| Formula | Symmetry | Theory | Result |
|---|---|---|---|
| half-Heusler VCoSn | F-43m, #216 | DFT-r2SCAN | NLO coefficient d_powder 181 pm/V; largest nonlinear optical coefficient d with fundamental and second harmonic polarised in the same direction 248 pm/V; index of refraction 5.247; Miller's ratio 0.010 pm/V |
| RbLiMoO4 | Cc | DFT-r2SCAN | NLO coefficient d_powder 1.13 pm/V; largest nonlinear optical coefficient d with fundamental and second harmonic polarised in the same direction 1.81 pm/V; Miller's ratio 0.315 pm/V |
| Ag2MgSnS4 | I-4 | DFT-r2SCAN | NLO coefficient d_powder 10.4 pm/V; largest nonlinear optical coefficient d with fundamental and second harmonic polarised in the same direction 14.3 pm/V; Miller's ratio 0.090 pm/V |
| ZnMoTeO6 | P21212 | DFT-r2SCAN | NLO coefficient d_powder 5.37 pm/V; largest nonlinear optical coefficient d with fundamental and second harmonic polarised in the same direction 7.34 pm/V; Miller's ratio 0.114 pm/V |
| barium sulphate (BaSO4) | Pnma, #62 | DFT-r2SCAN | NLO coefficient d_powder 0.00 pm/V; largest nonlinear optical coefficient d with fundamental and second harmonic polarised in the same direction 0.00 pm/V |
| Cu2GaBS4 | I-4, #82 | DFT-r2SCAN | NLO coefficient d_powder 20.6 pm/V; largest nonlinear optical coefficient d with fundamental and second harmonic polarised in the same direction 28.1 pm/V; Miller's ratio 0.074 pm/V |
| La5InSe8 | I-4, #82 | DFT-r2SCAN | NLO coefficient d_powder 15.0 pm/V; largest nonlinear optical coefficient d with fundamental and second harmonic polarised in the same direction 20.5 pm/V; Miller's ratio 0.025 pm/V |
| Cs2Al2Si3O10 | Fdd2, #43 | DFT-r2SCAN | NLO coefficient d_powder 0.13 pm/V; largest nonlinear optical coefficient d with fundamental and second harmonic polarised in the same direction 0.18 pm/V; Miller's ratio 0.049 pm/V |